Computed values

At the r2SCAN level, VMnNi2 (P4/mmm) shows a reflectance at 450 nm of 60 %, a reflectance at 550 nm of 65 %, a reflectance at 633 nm of 64 % and a reflectance at 650 nm of 64 %.
According to r2SCAN, Sr2IrCuIn4 (Amm2) has a reflectance at 450 nm of 50 %, a reflectance at 550 nm of 48 %, a reflectance at 633 nm of 52 % and a reflectance at 650 nm of 54 %.